Q: What does r2SCAN+rVV10 give for K2NiF6 (space group Fm-3m)?
A: The static dielectric constant is 4.5.

Task: estimate the r2SCAN+rVV10 result for CsBi2F7 (space group Fm-3m).
Answer: formation energy -2.41 eV atom⁻¹

Task: estimate the r2SCAN result for ordered W0.25Mo0.75N (space group P-6m2).
Answer: lowest zone-centre optic mode frequency (negative when imaginary) 108.8 cm-1

Task: estimate the r2SCAN result for wurtz-stannite Cu2HgSiSe4.
Answer: static dielectric constant 15.3